Calculated properties

Cd2BeSeTe2 (space group Imm2)
functional: DFT (r2SCAN)
lowest optical-branch frequency at the BZ center (negative for an imaginary mode): 33.55 cm-1
αV/3 (300 K): 7.289 ppm/°C
macroscopic Grüneisen parameter at 300 K: 0.793
Cp at 300 K: 141.60 J/(mol K)
absolute entropy at 298.15 K: 240.42 J/(mol K)

Ni6Y3Si2 (space group No. 229)
functional: DFT (r2SCAN)
E_above_hull: 0.0 meV/atom
cohesive energy of the solid: 5.15 eV/atom
N(EF): 0.28 per eV per atom
bare linear specific-heat coefficient γb: 7.2 mJ/(mol K²)
density ρ: 6.74 g/cm^3

Magnéli phase W10O29
functional: r2SCAN+U
E_above_hull: 8 meV/atom
N(EF): 0.09 per eV per atom
bare linear specific-heat coefficient γb: 8.2 mJ/(mol K²)
density ρ: 7.08 g/cm^3
total DOS at the Fermi energy calculated with SOC: 0.09 per eV per atom
expt.: density = 7.16 g/cm³ (monoclinic, X-ray density)

CaCu3Zn2 (space group P6/mmm)
functional: r2SCAN, harmonic, at constant volume
harmonic vibrational heat capacity at 298 K calculated with r2SCAN: 142.8 J/(mol K)

Ga2GeSe (space group No. 122)
functional: DFT (r2SCAN)
vib. entropy (50 K): 17.2 J/(mol K)
vib. entropy (100 K): 50.4 J/(mol K)
vib. entropy (200 K): 104.0 J/(mol K)
vib. entropy (298 K): 140.4 J/(mol K)
vib. entropy (600 K): 207.6 J/(mol K)
vib. entropy (1000 K): 258.0 J/(mol K)

Ni8PtCo2 (space group No. 12)
functional: PBEsol+DMFT
electronic specific heat coefficient: 225.9 mJ/(mol K²)

HfNb3 (space group Immm)
functional: DFT (r2SCAN)
E_above_hull: 45 meV/atom
cohesive energy of the solid: 6.37 eV/atom
N(EF): 1.42 per eV per atom
bare linear specific-heat coefficient γb: 13.36 mJ/(mol K²)
density ρ: 10.01 g/cm^3
E_form (SOC): 0.042 eV/atom

Co2Si3, (0001) surface slab, slab thickness of about 9 Å
functional: PBEsol+DMFT
electronic specific heat coefficient: 9.030 mJ/(mol K²)

Pd2Ta4N (space group No. 227)
functional: DFT (r2SCAN)
E_above_hull: 40 meV/atom
cohesive energy of the solid: 7.02 eV/atom
N(EF): 0.53 per eV per atom
bare linear specific-heat coefficient γb: 8.68 mJ/(mol K²)
density ρ: 15.01 g/cm^3
E_form (SOC): -0.620 eV/atom

CdTlRb2Br6 (space group No. 14)
functional: r2SCAN+rVV10
E_above_hull: 49 meV/atom
cohesive energy of the solid: 2.74 eV/atom
N(EF): 0.26 per eV per atom
bare linear specific-heat coefficient γb: 6.2 mJ/(mol K²)
density ρ: 4.76 g/cm^3
E_form (SOC): -1.299 eV/atom

NiCrP2 (space group No. 26)
functional: DFT (r2SCAN)
E_above_hull: 44 meV/atom
cohesive energy of the solid: 4.22 eV/atom
N(EF): 0.31 per eV per atom
bare linear specific-heat coefficient γb: 2.88 mJ/(mol K²)
density ρ: 5.83 g/cm^3

MgSc3C (space group No. 194)
functional: DFT (r2SCAN)
E_above_hull: 67 meV/atom
cohesive energy of the solid: 4.61 eV/atom
N(EF): 0.38 per eV per atom
bare linear specific-heat coefficient γb: 4.50 mJ/(mol K²)
density ρ: 2.73 g/cm^3